compound	space group	case	functional	remark	cleavage energy [J/m²]
Sn4GeSSe9	Cm	2D form, 2-layer	PET-MAD-S 1.6+D3(BJ) (machine-learned potential)	-	0.33
BiSbTe3	R3m	2D form, 2-layer	r2SCAN+D3(BJ)	-	0.34
ScInS3	P2_1/m	2D form, 2-layer	rVV10	-	0.34
SnH2F2	P2_1	2D form, 2-layer	rVV10	-	0.18
copper germanate	C2/m	2D form, layer count 1	HSE06+D3	not the ground state	0.30
SiAsS	P-1	2D form, layer count 1	MACE-MPA-0+D3(BJ) (machine-learned potential)	-	0.30
SnPtS2Se2	Cm	2D form, 2-layer	rVV10	-	0.43
thiodithiazyl dichloride	P2_1	2D form, 2-layer	r2SCAN+D3(BJ)	-	0.28
CdClI	P2_1/m	2D form, layer count 1	PET-OMAD-S+D3(BJ) (machine-learned potential)	-	0.29
KC2N5H4O6	P1	2D form, 2-layer	rVV10	-	0.63
W3Mo2S5Se5	Cm	2D form, 2-layer	r2SCAN+D3(BJ)	-	0.47
Ge2PtSe2Te2	C2/m	sheet, 2 layers	HSE06+D3	-	0.26